Computed values

Within r2SCAN, La3NiPd2 in #11 is found to have a number of 4d electrons per palladium atom in filled states of 9.2 and a centre of gravity of the occupied Pd 4d states with respect to the Fermi energy of -3.46 eV. Sr2FeN2 in P-1 was studied in r2SCAN, where its paramagnetic Curie–Weiss temperature equals -616 K. CaIn2I2Br2 in #12 was studied in r2SCAN+rVV10, where its E_hull equals 75 meV per atom, its cohesive energy of the solid equals 3.12 eV/atom, its theoretical density equals 4.37 g/cc and its SOC-corrected formation energy equals -1.195 eV/atom. Within r2SCAN, ordered Mg0.5Zn0.5S in #115 is found to have a 1D u_rms(Mg) at 298 K of 0.108 Å, a 1D u_rms(Zn) at 298 K of 0.109 Å and a 1D u_rms(S) at 298 K of 0.099 Å. Mg2GaNbN4 in #31 was studied in r2SCAN, where its nearest-neighbour Nb–N distance equals 1.93 Å, its nearest-neighbour Ga–N distance equals 1.96 Å and its nearest-neighbour Mg–N distance equals 2.07 Å. Ag3Al2F9 in #167 was studied in r2SCAN, where its hole effective mass in the ab plane equals 12 m0. C8H11ClCuN2O3S in #2 was studied in r2SCAN+rVV10, where its number of 2p electrons per carbon atom in filled states equals 2.9, its centroid of the occupied C 2p PDOS (E_VBM = 0) equals -5.40 eV, its number of 2p electrons per oxygen atom in filled states equals 4.9, its centroid of the occupied O 2p PDOS (E_VBM = 0) equals -3.51 eV, its number of 3p electrons per sulfur atom in filled states equals 1.4 and its centroid of the occupied S 3p PDOS (E_VBM = 0) equals -6.83 eV. a cubic BaTe(100)/tetragonal Ba2HfS4(001) stack was studied in r2SCAN+rVV10 with HSE06 band edges, where its valence band lineup (BaTe measured from Ba2HfS4) equals 1.04 eV and its conduction band lineup (BaTe measured from Ba2HfS4) equals 1.46 eV. Cs2AgAlSb2 in #72 was studied in r2SCAN+rVV10, where its average volume of cesium atoms by Bader partitioning equals 39.4 Å^3, its average volume of silver atoms by Bader partitioning equals 23.5 Å^3, its average volume of aluminum atoms by Bader partitioning equals 10.7 Å^3 and its average volume of antimony atoms by Bader partitioning equals 44.2 Å^3. ordered Ba0.75Sr0.25Au2AlSn in #107 was studied in SOGGA11, where its energy of mixing ΔE_mix (reference states: BaAu2AlSn and SrAu2AlSn, both in space group P4/nmm) equals -0.114 meV per atom. KFePdO4 in #10 was studied in r2SCAN+U, where its cell volume per atom equals 14.2 Å³ per atom. Within r2SCAN+rVV10 with HSE06 band edges, the V_Te defect in Cu2BeSiTe4 in #121 (at the chemical potential limit most favorable to the defect) is found to have an E_f(q = 0, EF = E_VBM) of 2.30 eV, an E_f(q = -2, EF = E_VBM) of 3.52 eV and an E_f(q = -3, EF = E_VBM) of 5.17 eV. Within optPBE-vdW, RhNiAl2 in Cmmm is found to have a lowest Γ-point phonon frequency excluding acoustic modes (imaginary reported as negative) of 115.0 cm⁻¹. Sr5Bi2Te2S6 in #164 (T/K = 300) was studied in r2SCAN+rVV10, where its size of cubic forces relative to harmonic forces in per cent for classical thermal motion equals 20, its percentage contribution of four-phonon processes to the scattering of heat-carrying phonons equals 8 and its percentage of κ_lat carried by phonon coherences equals 6. Within r2SCAN, Sr2ZnIn3 in #25 is found to have a Fermi-level DOS projected onto Sr 4d orbitals (per eV per Sr atom) of 0.43, a Fermi-level DOS projected onto Zn 3d orbitals (per eV per Zn atom) of 0.006, a Fermi-level DOS projected onto In 5s orbitals (per eV per In atom) of 0.016 and a Fermi-level DOS projected onto In 5p orbitals (per eV per In atom) of 0.38. Within r2SCAN, Li2LaYSe4 in #10 is found to have a zz component of the La electric-field-gradient tensor in its principal axis system of 3.03 ×10²¹ V/m², an EFG asymmetry parameter η at the La site of 0.50, a magnitude of the La quadrupole coupling constant of 15.1 MHz, a max. NQR freq. (La) of 3.15 MHz, a zz component of the Y electric-field-gradient tensor in its principal axis system of 1.12 ×10²¹ V/m² and an EFG asymmetry parameter η at the Y site of 0.57. The V_Pd⁰ defect (next to 4 As and 8 Pd) in Pd2As in #9 (36-atom host supercell) was studied in SOGGA, where its DOS near EF (about ±0.4 eV) equals 0.397 states/eV per atom. Within r2SCAN, Ta4CS5(100) in #12 (21.9-Å-thick slab) is found to have a DOS near EF (about ±0.2 eV) of 0.221 states/eV per atom. CeAuCd in #189 was studied in r2SCAN, where its average volume of cerium atoms by Bader partitioning equals 22.3 Å^3, its average volume of gold atoms by Bader partitioning equals 28.3 Å^3 and its average volume of cadmium atoms by Bader partitioning equals 23.1 Å^3. ordered In0.5Al1.5O3 in #33 was studied in r2SCAN, where its theoretical density equals 4.81 g/cc, its E_hull (compound itself excluded from the hull) equals 44 meV per atom and its cohesive energy of the solid equals 5.92 eV/atom. Within r2SCAN, TiNbMnFe in #216 is found to have an average Bader charge of Ti of 1.31 e, an average Bader charge of Nb of 0.72 e, an average Bader charge of Mn of -0.85 e and an average Bader charge of Fe of -1.18 e. Rb2CuBr2Cl2 in #64 was studied in r2SCAN+U+rVV10, where its net spin moment equals 0.00 μB/atom. Within r2SCAN, Ti5MnC6 in #12 is found to have a maximum on-site magnetic moment of 2.44 Bohr magnetons, a μ0M of 0.00 T, a modulus of the electron spin polarization P(EF) of 0.00 % and an energy of the lowest non-ferromagnetic order relative to the ferromagnetic state of -29 meV per magnetic atom. CaAgPdF6 in #15 was studied in r2SCAN, where its theoretical smallest direct band-gap energy Eg,dir equals 0.50 eV.